DFT results

According to r2SCAN+rVV10, Sc2SeTe2 (R-3m) (+0.75% shear strain between [1-100] and [11-20]) (remark: without LO-TO splitting) has a highest phonon wavenumber at q = 0 (without LO–TO splitting) of 271 cm-1.
At the r2SCAN+rVV10 level, K$_3$Ce$_3$InSe$_8$ (R-3m, no. 166) shows a cerium site moment of 0.73 μ_B.
According to HSE06, Sn$_4$GeS$_6$ (Cc, no. 9) has a calculated E$_g$^dir of 1.91 eV, a calculated band gap including spin-orbit coupling of 1.70 eV and a calculated direct gap E$_g$,dir with spin-orbit coupling included of 1.87 eV.
At the r2SCAN with HSE06 band edges level, the point defect As$_\text{Si}$ in beta-silicon nitride (P6$_3$/m, no. 176) (remark: further charges may be stable) shows a zero-phonon line (ZPL) for electron capture at q = 0 of 3.13 eV, a Franck–Condon relaxation energy on electron trapping by the 0 charge state of 2.16 eV, an average vibrational quantum for electron capture by a centre of charge 0 of 61 meV, a configuration-coordinate crossing-point barrier for electron capture by the 0 charge state of 0.11 eV, an emission peak energy for radiative electron capture in charge state 0 of 0.97 eV and an emission bandwidth at 300 K for electron capture by a center of charge 0 of 0.94 eV.
At the r2SCAN+rVV10 level, La$_3$PS$_2$ (P-3m1, no. 164) shows a reflectivity at 450 nm of 23 %, a reflectivity at 550 nm of 16 %, a reflectivity at 633 nm of 7 % and a reflectivity at 650 nm of 7 %.
At the r2SCAN+rVV10 level, C$_{16}$H$_{26}$N$_2$O$_7$ (P1, no. 1) shows an elastic modulus c$_{11}$ of 59.0 GPa, an elastic modulus c$_{12}$ of 10.0 GPa, an elastic modulus c$_{13}$ of 7.2 GPa, an elastic modulus c$_{22}$ of 22.3 GPa, an elastic modulus c$_{23}$ of 8.2 GPa and an elastic modulus c$_{33}$ of 26.4 GPa.
At the HSE06 level, the neutral point defect V$_\text{Zn}$ (next to 3 S and 1 Te) in Zn$_3$S$_2$Te (Imm2, no. 44) (30-site supercell) (remark: doubtful) shows a net spin magnetisation per cell of 0.500 μ_B and a largest local spin magnetic moment μ$_{spin}$ of 0.124 μ_B.
At the r²SCAN level, Li$_2$PuSbS$_4$ (P2/m, no. 10) shows an E(VB) − E(VB−1) in the spin channel of the valence-band maximum of 0.06 eV.
According to r²SCAN, amorphous SiO2/HfO2 with an oxide layer of 75% Ti and 25% U (remark: a learned potential made the glass) has a V$_t$ shift of -0.180 V, an added stack thickness Δt of 2.88 Å and a relative energy per cation (crystalline oxide = 0) of 0.248 eV.
At the r²SCAN level, Ba2InF8 (C2/m) shows a density of 5.38 g/cm3.
At the r²SCAN level, an OsY gate on a-Al$_2$O$_3$ (remark: a learned potential made the glass) shows a vacuum WF of the gate electrode with the dielectric removed of 2.821 eV and a rigid work of separation of 2.688 J m⁻².
According to HSE06, Sr5Fe4MoO15 (C2/m) has a largest absolute integrated magnetization in any Fe atomic sphere of 3.92 μ_B.
According to r2SCAN + SOC, holes in Ca2(Se2O5)(SeO3) (P-1) (remark: The holes are so heavy that they may hop rather than move in bands, which the calculation assumes) has a maximum PF/τ at 300 K of 6.7 ×10¹⁰ W/(m K² s), a maximum PF/τ at 600 K of 8.3 ×10¹⁰ W/(m K² s) and a maximum PF/τ at 900 K of 9.0 ×10¹⁰ W/(m K² s).
According to HSE06 + SOC, n-type conduction in LiGaSi (F-43m, no. 216) has a thermoelectric power (TEP) at 300 K with doping of 1e+18 per cubic centimetre of -479 μV K⁻¹, a thermoelectric power (TEP) at 300 K with doping of 1e+19 per cubic centimetre of -284 μV K⁻¹, a thermoelectric power (TEP) at 300 K with doping of 1e+20 per cubic centimetre of -113 μV K⁻¹ and a thermoelectric power (TEP) at 300 K with doping of 1e+21 per cubic centimetre of -38 μV K⁻¹.
According to r²SCAN, La$_2$PtCu$_2$ (C2/m, no. 12) has a reflectivity at 450 nm of 42 %, a reflectivity at 550 nm of 46 %, a reflectivity at 633 nm of 57 % and a reflectivity at 650 nm of 59 %.
According to r²SCAN, the (110) surface of spinel ZnGa2O4 (Fd-3m) has an E$_{surf}$ of 1.65 J m⁻².
According to r²SCAN, the neutral point defect V$_\text{Zn}$ in NdZn$_{11}$ (I4$_1$/amd, no. 141) (under zinc-rich conditions, 8d position at fractional coordinates 0, 0, 0.5) has a defect formation enthalpy ΔH$_f$ of 0.52 eV.
According to r²SCAN, PbS (Pm-3m) has an interband ε$_2$ at 0.5 eV of 0.30, an interband ε$_2$ at 0.75 eV of 0.25, an interband ε$_2$ at 1 eV of 1.0, an interband ε$_2$ at 1.25 eV of 2.1, an interband ε$_2$ at 1.5 eV of 3.9 and an interband ε$_2$ at 2 eV of 6.3.
According to r2SCAN+rVV10, Ca$_2$PdGa (R3m, no. 160) has a maximum ρλ over the transport axes of 16.7 ×10⁻¹⁶ Ω m².
At the r²SCAN level, beta-hafnium molybdate (C2/c, no. 15) shows an electron DOS mass m$_{de}$ of 2.0 mₑ, an effective density of states for electrons at T = 300 K of 6.9e+19 cm^-3, an energy separation between the two lowest conduction bands of 0.16 eV, a valence-band hole effective mass of 3.8 mₑ, a hole DOS mass m$_{dh}$ of 6.2 mₑ and an effective DOS N$_v$ (T = 300 K) of 3.9e+20 cm^-3.
At the r²SCAN level, Sn2Ge2Si9C (Cm) shows an E$_{form}$ of 0.19 eV per atom.
According to r²SCAN, W$_2$AlB (P6$_3$/mmc, no. 194) has a lightness (L*) of 72, a redness (a*) of 2, a b* (CIELAB color) of 3 and a CIELAB chroma of 4.
According to r2SCAN+rVV10, BiMnSn$_2$Se$_5$ (Cmc2$_1$, no. 36) has a bulk modulus B of 23 GPa.
According to r2SCAN+rVV10, ordered MgTe$_{0.5}$S$_{0.5}$ (R3m, no. 160) (T = 300 K) has a phonon thermal conductivity (κ$_{ph}$) of 11 W/m·K, a phonon thermal conductivity of the isotopically pure crystal of 12 W/m·K, a phonon thermal conductivity for a grain size of 100 nm of 6.7 W/m·K, a thermal diffusivity due to phonons of 8.4 mm²/s, a constant-volume heat capacity of 1.37 MJ/(m³ K) and a heat-capacity-weighted anharmonic linewidth-to-frequency ratio in percent of 0.91.
At the r²SCAN level, ordered Ba$_{2.5}$Ca$_{0.5}$Ag$_2$ (C2/m, no. 12) shows an avg. Bader charge (Ba) of 0.80 e, an avg. Bader charge (Ca) of 1.15 e and an avg. Bader charge (Ag) of -1.28 e.
According to r2SCAN+rVV10, Na$_2$Ir(OH)$_6$ (P-1, no. 2) has a m$_e$* (16° from [10−1]) of 25 mₑ.
At the r2SCAN with HSE06 band edges level, interstitial O in HfTi3O8 (P-1) shows a number of unpaired spins in charge state +2 of 0.00, a number of unpaired spins in charge state +1 of 1, a number of unpaired spins in charge state 0 of 0.00 and a number of unpaired spins in charge state -2 of 0.00.
At the r²SCAN level, CaYAuSn (F-43m) shows an unscreened Drude plasma frequency ħω_p of 3.35 eV, a lowest volume plasmon energy E$_p$ of 11.72 eV, a solar absorptance of an opaque sample of 43 %, a visible transmittance T$_{vis}$ at a film thickness of 10 nm of 26 % and a mean ε2 over 800–2500 nm (interband only, no Drude term) of 29.
At the r²SCAN level, MgB$_{12}$C$_2$ (Imma, no. 74) shows an atomic volume of 7.2 Å3/atom.
According to r2SCAN+rVV10 with HSE06 band edges, Fm-3m NaBr(110) on Cmcm InVO4(011), fit 2 has an E$_v$(NaBr) - E$_v$(InVO$_4$) of 0.226 eV and an E$_c$(NaBr) - E$_c$(InVO$_4$) of 0.915 eV.
At the PBEsol level, C40 niobium disilicide shows a unit-cell parameter a of 4.770 Å and a unit-cell parameter c of 6.570 Å. Experimentally, it has a = 4.785, c = 6.576 Å (CrSi2 type (C40), X-ray diffraction).
At the r²SCAN level, Cu$_2$Sn (P4/nmm, no. 129) shows a ħω_p of 8.04 eV, a root mean square (RMS) electron velocity on the Fermi surface of 11.0 ×10⁵ m/s, a bulk resistivity × electron mean free path of 8.69 ×10⁻¹⁶ Ω m², a lowest free-carrier plasma energy of 7.35 eV, a ħω_p (max) of 8.36 eV and a best-axis ρλ of 8.04 ×10⁻¹⁶ Ω m².